r2SCAN meta-GGA run on Li2TaSbO6 [P2/c, monoclinic] finished: mass per unit volume = 6.25 g/cm^3, cohesive energy = 5.45 eV/atom